Simulation summary

Compound, System, Method, Remark, (2+/0) CTL above the VBM [eV], (2+/0) CTL below the CBM [eV]
thortveitite (Sc₂Si₂O₇), "O vacancy, crystallographic site 2c, frac. coords. [0, 0, 0.5]", HSE06, further charges may be stable, 3.94, 2.45